Computed values

According to PBE0, the Li_Al–C_N pair in w-AlN (remark: C_N–Li_Al can rearrange into a lower defect) has a transition level above valence band (-1/-2) of 2.64 eV and a transition level above valence band (-2/-3) of 4.40 eV. According to MACE-MPA-0 (machine-learned potential), Mo2RuNi (space group P4/mmm) has a lowest optical phonon at the zone centre (negative if imaginary) of 114.9 cm⁻¹. At the r2SCAN+U level, K2SrPuO4 (space group P2/m) shows an energy above hull of 0.0 meV/atom and a density of 5.64 g/cm³. At the r2SCAN with HSE06 band edges level, largely disordered AlMg/HfO2 (remark: a learned potential made the glass; doubtful) shows a hole barrier of 4.606 eV. According to r2SCAN, HfMnRuRh (space group F-43m) (remark: metallic, and in good metals electrons carry most of the heat) has a bulk over shear modulus of 2.17, a longitudinal sound speed of 5.13 km/s, a transverse sound speed of 2.74 km/s, a mean sound speed of 3.06 km/s, a Debye temperature of 365 K and a minimum lattice thermal conductivity of 0.95 W/(m K). At the r2SCAN+rVV10 level, PrOI(001) [P4/nmm] on a BaSnO3(100) [Pm-3m] substrate, lattice match 2 shows a work of separation of 0.302 J/m², a shortest distance across of 3.36 Å and an interface dipole of -0.410 eV. At the HISS level, LaIn2BiTe4 (space group P2/m) (+1.2% biaxial strain in the (001) plane) (remark: doubtful: the gap is so narrow that the bands may be crossed or inverted) shows a calculated band gap of 0.12 eV. At the r2SCAN+SOC level, MgCoRh2C (space group P4/mmm) shows an orbital moments (spins along c, Co) of 0.081 μB and an orbital moments (spins along c, Rh) of 0.002 μB. At the r2SCAN+rVV10 with HSE06 band edges level, the CeO2(111) [Fm-3m]/Bi2O2Se(101) [I4/mmm] heterojunction shows a valence offset (film less substrate) of -2.40 eV. According to PBEsol+DMFT, MnFeRh4Al2 (space group P4/mmm) has a largest lasting moment of a d shell in the paramagnet of 3.902 μB and a largest instantaneous moment of a d shell of 4.016 μB. According to r2SCAN+rVV10, CsCdIrBr6 (space group P312) has an electron density of states mass of 10 m_e, an effective density of conduction states at 300 K of 8e+20 per cm³, a distance to the next conduction band of 0.03 eV, a hole mass of 6.0 m_e, a hole density of states mass of 9.9 m_e and an effective density of valence states at 300 K of 7.8e+20 per cm³. At the r2SCAN+U level, Mg3NiO4 (space group Cmmm) shows a nearest neighbours (Mg–O) of 2.08 Å and a nearest neighbours (Ni–O) of 2.11 Å. At the SOGGA level, LuNi2Si2 (space group I4/mmm) shows a volume of 14.0 Å³ per atom. At the r2SCAN level, baddeleyite-type NbON(11-1) shows a surface energy of 1.31 J/m². Measurements on CuGaTe2 (phase not stated) find a band gap of 1.23 eV (298 K, direct). According to HSE06, CuAu-ordered CuGaTe2 has a calculated band gap of 0.70 eV. According to r2SCAN+U+rVV10, MnMoTeO6 (space group P21212) has an elastic constant (C44) of 17.7 GPa, an elastic constant (C55) of 23.8 GPa and an elastic constant (C66) of 48.1 GPa.